Computed values

[r2SCAN meta-GGA] SrMgGa4 (P-6m2): unit cell volume (6 atoms) = 126.9 Å³
[r2SCAN meta-GGA] PbThMo10Re2Se4S12 (P-1, No. 2): unit-cell volume = 576.9 Å³, number of atoms in the cell = 30
[r2SCAN meta-GGA] Ni4GeP (Pmc21): volume of the conventional unit cell (12 atoms) = 137.6 Å³
[r2SCAN meta-GGA] Hf2Pd3PtAu2 (C222, No. 21): volume of the conventional unit cell (16 atoms) = 264.4 Å³, volume per atom = 16.52 Å³
[PET-OMat-S (machine-learned potential)] Nb8Ag (I4/mmm, No. 139): conventional cell volume = 329.3 Å³, number of formula units Z = 2
[r2SCAN+rVV10] Co2HfSi2 (I4/mmm, No. 139): volume of the unit cell = 129.8 Å³, number of formula units Z = 2
[PBE+D3] modified-fluorite ruthenium dioxide: cell volume V (12 atoms) = 114.2 Å³, volume per atom = 9.520 Å³
[DFT (PBE)] Ag2CuSn (P21/m, No. 11): volume of the unit cell (8 atoms) = 142.3 Å³
[HSE06 hybrid DFT] CuInTe2 (copper indium telluride) (I-42d, No. 122): volume of the unit cell (16 atoms) = 488.8 Å³
[DFT-LDA] LaAgZn2Al (Imm2, No. 44): unit cell volume (10 atoms) = 193.5 Å³, volume per atom = 19.35 Å³
[PET-OMAD-S (machine-learned potential)] Pb3CdSnTe5 (R3m, No. 160): volume of the unit cell (hexagonal axes) = 946.6 Å³, number of formula units Z = 3, volume per atom = 31.55 Å³
[DFT (PBE)] CoTiO3 (cobalt titanate) (R-3, No. 148): unit-cell volume (hexagonal axes) = 309.3 Å³, number of atoms in the cell = 30